PBEsol run on Sr2AsCl (R-3m), (11-20) surface, 4.5 Å film finished: CBM depth below vacuum = 2.37 eV